## ScNb3C2P2 in P3m1
HSE06 results
cell volume (8 atoms): 109.9 Å³
volume per atom: 13.74 Å³

## Lu₄Ni₃Si₃I in P6̄m2
r2SCAN results
unit-cell volume: 211.8 Å³
number of formula units Z: 1

## Rh₄IrAl₅ in P4/mmm
r2SCAN results
volume of the conventional unit cell: 132.4 Å³
number of atoms in the cell: 10

## anatase (TiO₂)
GFN1-xTB (tight binding) results
unit cell volume: 122.1 Å³
number of formula units Z: 4

## hcp Cu
BEEF-vdW results
cell volume (2 atoms): 24.63 Å³
volume per atom: 12.32 Å³

## TaRh₅Ga₄ in P4/mmm
MACE-MPA-0 (machine-learned potential) results
volume of the conventional unit cell: 143.7 Å³
number of formula units Z: 1
volume per atom: 14.37 Å³

## Rb₂PtPo₂ in Immm
r2SCAN+rVV10 results
conventional cell volume: 365.8 Å³
number of atoms in the cell: 10

## CrIr in Cmmm
PBEsol results
unit cell volume: 101.6 Å³
number of formula units Z: 4
volume per atom: 12.69 Å³

## Rh₃Pt₃B₂ in Cmcm
r2SCAN results
volume of the conventional unit cell (Z = 4): 412.5 Å³
volume per atom: 12.89 Å³

## VF₄ in P2₁/c
r2SCAN+rVV10 results
conventional cell volume: 120.5 Å³
number of atoms in the cell: 10

## MgZn₃O₄ in R3m
MACE-MPA-0 (machine-learned potential) results
volume of the conventional unit cell (hexagonal axes): 296.9 Å³
number of formula units Z: 3
volume per atom: 12.37 Å³

## Rb₃YCl₆ in C2/c
r2SCAN+rVV10 results
cell volume: 2482 Å³
number of atoms in the cell: 80
volume per atom: 31.02 Å³

## BiSbTe₃ in Cm
PBE+D3(BJ) results
unit cell volume (Z = 2): 326.2 Å³
volume per atom: 32.62 Å³

## MnPtSe4 in C2/m
rev-vdW-DF2 results
cell volume V (Z = 2): 245.1 Å³

## Sc₂AlN in P6₃/mmc
HSE12s results
cell volume: 128.2 Å³
number of atoms in the cell: 8

## Al₂SbP in I4̄2d
r2SCAN+rVV10 results
unit cell volume (16 atoms): 390.1 Å³

## wurtzite InAs in P63mc
PW91 results
unit cell volume (Z = 2): 119.1 Å³
volume per atom: 29.78 Å³

## Ta₂ZrV₂N₅ in P3m1
PET-OMAD-S (machine-learned potential) results
volume of the unit cell (Z = 1): 100.4 Å³

## La₂In₃GaAl₄ in Amm2
HSE06 results
volume of the conventional unit cell: 466.9 Å³
number of formula units Z: 2
volume per atom: 23.35 Å³

## Sr₃Ag₂Zn₂As₄ in P3̄m1
PET-MAD-S 1.6 (machine-learned potential) results
unit cell volume: 264.2 Å³
number of atoms in the cell: 11

## Mg₂Cd₂HgTe₅ in R3m
PET-OMat-S (machine-learned potential) results
unit-cell volume (hexagonal axes): 1071 Å³
number of formula units Z: 3

## KCrOsO6 in P312
PBEsol results
remark: doubtful
conventional cell volume: 131.3 Å³
number of formula units Z: 1

## HfWO₄ in P2₁
PET-MAD-S 1.6 (machine-learned potential) results
volume of the unit cell: 130.4 Å³
number of atoms in the cell: 12

## Sb₄Te₃S₃ in R3m
HSE06+D3 results
cell volume V (hexagonal axes): 791.7 Å³
number of atoms in the cell: 30